DFT results

At the r2SCAN + spin-orbit coupling level, ZrCo₄Zn₈ (I4/mmm) shows a net spin magnetization of 0.40 T.

According to r2SCAN + spin-orbit coupling, RbSrCrO₄ (P2₁/m) has a net spin magnetization of 0.09 T.

At the r2SCAN + spin-orbit coupling level, Nb₂FeRh₉ (P4/mmm) shows a net spin magnetization of 0.27 T.

According to r2SCAN + spin-orbit coupling, MoCrNiRh (Pmmm) has a net spin magnetization of 0.24 T.

According to r2SCAN + spin-orbit coupling, CaCu3Ga2Ru2O12 (C2/m) has a net spin magnetization of 0.17 T.

According to r2SCAN + spin-orbit coupling, ScGaCr2O6 (R3) has a net spin magnetization of 0.69 T.

At the r2SCAN + spin-orbit coupling level, FeNi4 (Immm) shows a net spin magnetization of 1.23 T. When FeNi4 (Fm-3m) is measured, the saturation magnetisation is 1.04 T (298 K).

According to r2SCAN + spin-orbit coupling, Mn₄GeSe₈ (F4̄3m) has a net spin magnetization of 0.60 T.

According to r2SCAN + spin-orbit coupling, Pd₁₂PtCu₃ (P4/mmm) has a net spin magnetization of 0.11 T.

According to r2SCAN + spin-orbit coupling, Ni₅Pd (Pmmn) has a net spin magnetization of 0.71 T.

At the r2SCAN + spin-orbit coupling level, CoIr₃ (Pmmn) shows a net spin magnetization of 0.63 T.